Simulation summary

Cd2La in Imma / r²SCAN / V/N: 27 Å3/atom